Q: What does r2SCAN+rVV10 give for BaPd2Sb (space group Pmmn)?
A: The real part of the relative permittivity at 633 nm is 5.1 and the Im(ε) at 633 nm is 12.

Task: estimate the DFT (r2SCAN) result for HoPtSn (space group P-62m).
Answer: average linear thermal expansion coefficient at 300 K 10.9 10⁻⁶/K, linear thermal expansivity α averaged over the range 300–1000 K 11.2 10⁻⁶/K, coefficient of thermal expansion at 300 K in the full quasiharmonic approximation 11.7 10⁻⁶/K, electronic part of the thermal expansion 0.1 10⁻⁶/K, Gruneisen constant at 300 K 2.07 and (∂P/∂T)_V at 300 K 3.9 MPa/K

Q: What does HSE06+SOC give for holes in ScGaO3 (space group P63/mmc)?
A: The Seebeck coefficient at 600 K and a carrier concentration of 1e+18 cm⁻³ is 724 uV/K, the Seebeck coefficient at 600 K and a carrier concentration of 1e+19 cm⁻³ is 526 uV/K, the Seebeck coefficient at 600 K and a carrier concentration of 1e+20 cm⁻³ is 334 uV/K and the Seebeck coefficient at 600 K and a carrier concentration of 1e+21 cm⁻³ is 184 uV/K.

Q: What does r2SCAN+rVV10 give for RbAg7Br12 (space group Im-3)?
A: The volume is 26.8 Å^3/atom.

Task: estimate the EAM (force field) result for AlW5 (space group C2/m).
Answer: wavenumber of the lowest-lying optical phonon at the Brillouin zone centre (negative if imaginary) 115.5 cm⁻¹

Q: What does DFT (r2SCAN) give for Sr3Pt4Sn4 (space group I-43m)?
A: The Sr 4d PDOS at E_F (states/eV/Sr atom) is 0.71, the Pt 5d PDOS at E_F (states/eV/Pt atom) is 0.29, the Sn 5s PDOS at E_F (states/eV/Sn atom) is 0.044 and the Sn 5p PDOS at E_F (states/eV/Sn atom) is 0.68.

Q: What does hybrid DFT (HSE06) give for Sc_i in wolframite-type scandium orthoniobate (space group P2/c)?
A: The zero-phonon energy for hole capture at a centre of charge +2 is 3.54 eV and the mean phonon energy of the q → q + 1 hole-capture transition with q = +2 is 78 meV.

Task: estimate the r2SCAN+SOC result for electrons in BaAgScS3 (space group P21/m) (remark: The undoped crystal's own electrons and holes change the coefficient by 10 μV/K or more up to 10¹⁸ per cm³ at 900 K, and the second set's often at heavier doping and lower temperature too. Those values hang on the gap, and on giving electrons and holes the same relaxation time. r2SCAN usually makes a gap too narrow. HSE06 gives these bands a gap of 1.66 eV).
Answer: largest ratio of power factor to scattering time at 300 K 4.6 ×10¹⁰ W/(m K² s), largest ratio of power factor to scattering time at 600 K 11 ×10¹⁰ W/(m K² s) and largest ratio of power factor to scattering time at 900 K 18 ×10¹⁰ W/(m K² s)